Simulation summary

At the DFT (r2SCAN) level, Pt$_{2}$ScCa [P4/mmm] shows a colour CIELAB (L*) of 83, a colour CIELAB (a*) of 1, a colour CIELAB (b*) of 15 and a colour CIELAB (C*) of 15.

According to DFT (r2SCAN), Mg3Ni9C2P [P-3m1] has a colour CIELAB (L*) of 77, a colour CIELAB (a*) of 2, a colour CIELAB (b*) of 13 and a colour CIELAB (C*) of 13.

According to DFT (r2SCAN), Ni$_{2}$Ti$_{2}$Mg [P4/mbm] has a colour CIELAB (L*) of 80, a colour CIELAB (a*) of -2, a colour CIELAB (b*) of 3 and a colour CIELAB (C*) of 3.

At the DFT (r2SCAN) level, ZrMn2Al5 [I4/mmm] shows a colour CIELAB (L*) of 78, a colour CIELAB (a*) of 1, a colour CIELAB (b*) of 1 and a colour CIELAB (C*) of 1.

According to DFT (r2SCAN), Co$_{2}$YSiB [I4mm] has a colour CIELAB (L*) of 73, a colour CIELAB (a*) of 5, a colour CIELAB (b*) of 4 and a colour CIELAB (C*) of 6.

At the DFT (r2SCAN) level, Al$_{2}$GaCu [Cmcm] shows a colour CIELAB (L*) of 92, a colour CIELAB (a*) of 0.00, a colour CIELAB (b*) of 0.00 and a colour CIELAB (C*) of 0.00.

According to DFT (r2SCAN), CrMnNi2 [I4/mmm] has a colour CIELAB (L*) of 85, a colour CIELAB (a*) of 0.00, a colour CIELAB (b*) of 1 and a colour CIELAB (C*) of 1.

At the DFT (r2SCAN) level, Zn3Ga2Al2 [P-1] shows a colour CIELAB (L*) of 90, a colour CIELAB (a*) of 1, a colour CIELAB (b*) of -2 and a colour CIELAB (C*) of 2.

According to DFT (r2SCAN), Ni$_{2}$Zr$_{3}$Sc$_{2}$ [C2/m] has a colour CIELAB (L*) of 80, a colour CIELAB (a*) of 0.00, a colour CIELAB (b*) of 4 and a colour CIELAB (C*) of 4.

At the DFT (r2SCAN) level, Nb2InC MAX phase [P63/mmc] shows a colour CIELAB (L*) of 74, a colour CIELAB (a*) of 2, a colour CIELAB (b*) of -5 and a colour CIELAB (C*) of 6.

According to DFT (r2SCAN), Al$_{2}$ZnCuSc$_{4}$ [R-3m] has a colour CIELAB (L*) of 77, a colour CIELAB (a*) of 0.00, a colour CIELAB (b*) of 5 and a colour CIELAB (C*) of 5.

According to DFT (r2SCAN), In$_{2}$Pd$_{2}$Sr [P4/nmm] has a colour CIELAB (L*) of 87, a colour CIELAB (a*) of -5, a colour CIELAB (b*) of 17 and a colour CIELAB (C*) of 17.

According to DFT (r2SCAN), GaCu$_{2}$Mg [Fm-3m] has a colour CIELAB (L*) of 80, a colour CIELAB (a*) of -7, a colour CIELAB (b*) of -8 and a colour CIELAB (C*) of 10.

According to DFT (r2SCAN), Co3Ir [Pmmn] has a colour CIELAB (L*) of 85, a colour CIELAB (a*) of -1, a colour CIELAB (b*) of -1 and a colour CIELAB (C*) of 1.

According to DFT (r2SCAN), Ag4Zn8In [Pmm2] has a colour CIELAB (L*) of 87, a colour CIELAB (a*) of 0.00, a colour CIELAB (b*) of -1 and a colour CIELAB (C*) of 1.

At the DFT (r2SCAN) level, IrCoLa$_{4}$ [Cmmm] shows a colour CIELAB (L*) of 79, a colour CIELAB (a*) of 2, a colour CIELAB (b*) of 9 and a colour CIELAB (C*) of 10.

According to DFT (r2SCAN), In$_{5}$IrNa [P4/mmm] has a colour CIELAB (L*) of 85, a colour CIELAB (a*) of 0.00, a colour CIELAB (b*) of 1 and a colour CIELAB (C*) of 1.

According to DFT (r2SCAN), Sr2Cu3InGe4 [P-4m2] has a colour CIELAB (L*) of 73, a colour CIELAB (a*) of 1, a colour CIELAB (b*) of -2 and a colour CIELAB (C*) of 2.

At the DFT (r2SCAN) level, Fe$_{2}$Cr$_{3}$Si$_{2}$ [R3m] shows a colour CIELAB (L*) of 80, a colour CIELAB (a*) of 0.00, a colour CIELAB (b*) of 1 and a colour CIELAB (C*) of 1.

At the DFT (r2SCAN) level, AlZr$_{3}$O [Cmcm] shows a colour CIELAB (L*) of 76, a colour CIELAB (a*) of -1, a colour CIELAB (b*) of 2 and a colour CIELAB (C*) of 2.

According to DFT (r2SCAN), ZnIrSc$_{2}$ [Fm-3m] has a colour CIELAB (L*) of 65, a colour CIELAB (a*) of 7, a colour CIELAB (b*) of -3 and a colour CIELAB (C*) of 8.

At the DFT (r2SCAN) level, GaZn$_{2}$Ir$_{2}$ [P4/mbm] shows a colour CIELAB (L*) of 76, a colour CIELAB (a*) of 3, a colour CIELAB (b*) of 1 and a colour CIELAB (C*) of 3.

According to r2SCAN+rVV10, SnAu$_{3}$Sb [P2$_{1}$/m] has a colour CIELAB (L*) of 78, a colour CIELAB (a*) of 2, a colour CIELAB (b*) of -2 and a colour CIELAB (C*) of 3.

According to DFT (r2SCAN), MgTi2 [I4/mmm] has a colour CIELAB (L*) of 82, a colour CIELAB (a*) of -1, a colour CIELAB (b*) of -4 and a colour CIELAB (C*) of 5.